Simulation summary

At the r²SCAN+U level, FeSc₂NpO₈ (Cmmm, orthorhombic) shows a mean field temperature of 27 K and a Curie Weiss temperature of -5.0 K.

At the r2SCAN level, Sr₄AgF₁₀ (R3̄m, rhombohedral) shows a mean field temperature of 3.2 K and a Curie Weiss temperature of 3.2 K.

According to r2SCAN, Ca₅MnP₄ (Cm, monoclinic) has a mean field temperature of 237 K, a Curie Weiss temperature of -257 K, a magnon bandwidth of 26 meV, a fastest magnon speed of 16 km/s and a slowest magnon speed of 0.61 km/s.

According to r2SCAN, HfCo₂Zn (P4/mmm, tetragonal) (remark: The state that began with all its spins parallel has lost its moments, and lies 14 meV per spin above this order in r2SCAN, which is far less than parallel spins do in the model. So its spins don't follow the model, and none of these values can be relied on) has a mean field temperature of 667 K, a Curie Weiss temperature of -444 K, a magnon bandwidth of 867 meV and a fastest magnon speed of 190 km/s.

At the r²SCAN+U+rVV10 level, KLiFe₂Cl₈ (C2/m, monoclinic) shows a mean field temperature of 13 K and a Curie Weiss temperature of -11 K.

According to r2SCAN, Ni₃Pd₃Se₈ (R3̄m, rhombohedral) has a mean field temperature of 229 K.

At the r²SCAN+U level, Ca2TiVO6 (C2/m) shows a mean field temperature of 47 K, a Curie Weiss temperature of -37 K, a magnon bandwidth of 27 meV and a fastest magnon speed of 15 km/s.

According to r2SCAN, Ca₂CrNi₃P₄ (P4̄m2, tetragonal) has a mean field temperature of 644 K, a Curie Weiss temperature of 644 K and a magnon bandwidth of 392 meV.

According to r2SCAN, CaIn(BO₃)₂ (R3̄, rhombohedral) has a mean field temperature of 161 K and a Curie Weiss temperature of 161 K.

At the r2SCAN level, MoPt₆Zn (P4/mmm, tetragonal) shows a mean field temperature of 212 K and a magnon bandwidth of 304 meV.

At the r²SCAN+U level, ZnV₃O₈ (P2₁/m, monoclinic) shows a mean field temperature of 31 K, a Curie Weiss temperature of 31 K and a magnon bandwidth of 28 meV.

At the r2SCAN level, MgNi₄Cu (F4̄3m, cubic) shows a mean field temperature of 250 K and a Curie Weiss temperature of 249 K.

According to r²SCAN+U+rVV10, MnC₂O₄·2H₂O (C2/c, monoclinic) has a mean field temperature of 16 K, a Curie Weiss temperature of -16 K, a magnon bandwidth of 1.7 meV and a fastest magnon speed of 1.4 km/s.